Compound; Symmetry; Case; Theory; Electron work function [eV]
Ge3Ru4Ti; I4/mmm; (100) surface plane, 8.5 Å thick layer; DFT (r2SCAN); 4.7
Ba2Zn2Al; C2/m; (010) surface, 7.4 Å film; DFT (r2SCAN); 1.9